BaPd$_4$Au$_8$ [I4/mmm] by r²SCAN => optical absorption per unit volume of a small spherical particle in water between 400 and 700 nm 20 μm²/μm³, optical absorption per unit volume of a small spherical particle in water between 700 and 1350 nm 6.3 μm²/μm³
Ta$_3$Ru$_2$Pt [Pmma] by r²SCAN => average interband ε₂ between 800 and 2500 nm 42
WC$_2$ [R$\bar{3}$m] by GGA-PBEsol => formation energy from the elements 0.96 eV atom⁻¹
MnRh2O4 [Fd-3m], (310) surface by r²SCAN => γ$_{surf}$ 1.72 J/m²
CuPS4 [C2/c] by r2SCAN+rVV10 => compression modulus 18 GPa
Sc$_2$Pt$_2$GaGe$_3$ [Cm] by r²SCAN => principal EFG component V$_{zz}$ at the Ga site 6.09 ×10²¹ V/m², EFG asymmetry parameter η at the Ga site 0.10, magnitude of e²qQ/h at the Ga site 25.2 MHz, highest nuclear quadrupole resonance frequency of gallium 12.6 MHz
NbAuPd [Cmme] by SevenNet-0 (machine-learned potential) => elastic modulus C$_{11}$ 155.2 GPa, elastic modulus C$_{12}$ 165.3 GPa, elastic modulus C$_{13}$ 170.3 GPa, elastic modulus C$_{33}$ 182.4 GPa, elastic modulus C$_{44}$ 47.70 GPa
Fe6ZnInN2 [R-3m] by r²SCAN => G-modulus 70.9 GPa, Young's modulus E 185 GPa, Poisson's ratio ν 0.31, theoretical density 7.76 g/cm3, bulk modulus 158 GPa, universal elastic anisotropy index 0.12
C$_5$H$_6$O$_3$ [P2$_1$2$_1$2$_1$] by r2SCAN+rVV10 => electron m* (∥ b) 5.9 mₑ, electron m* (∥ a) 8.7 mₑ, c-axis electron effective mass 14 mₑ
VH$_2$Cl$_6$ [C2] by r2SCAN+U+rVV10 => formation energy from the elements -0.93 eV atom⁻¹
RbBBr4 [Cmcm] by r2SCAN+rVV10 => magnitude of e²qQ/h at the B site 0.076 MHz, highest nuclear quadrupole resonance frequency of boron 0.039 MHz
Sr2ScGaSe5 [Cmc2_1, No. 36] by r2SCAN+rVV10 => average frequency weighted by the Sr partial VDOS 109 cm-1, average frequency weighted by the Sc partial VDOS 197 cm-1, average frequency weighted by the Ga partial VDOS 174 cm-1, average frequency weighted by the Se partial VDOS 137 cm-1
TiNbSe$_4$ [C2/m] by GGA-PBEsol (remark: doubtful: the average over energy may be far from the value at the Fermi level itself, and can even change the other way) => average DOS within approximately ±0.4 eV of the Fermi level 0.476 states/eV per atom
bridgmanite (MgSiO3) [Pnma], F on O's site, site 4c at 0.47 0.25 0.6, in the growth that favours it most by r2SCAN with HSE06 band edges (remark: further charges may be stable) => energy of defect formation with the Fermi level at the gap centre 0.91 eV
LiNb$_3$O$_8$ [C2/c], hole-type charge carriers by HSE06 + spin-orbit coupling => maximum PF/τ at 300 K 9.2 ×10¹⁰ W/(m K² s), maximum PF/τ at 600 K 17 ×10¹⁰ W/(m K² s), maximum PF/τ at 900 K 19 ×10¹⁰ W/(m K² s)
AlAs, interstitial germanium (Ge$_{i}$) diffusion, zinc-blende, net charge 0 by r²SCAN => energy barrier for migration in three dimensions 0.68 eV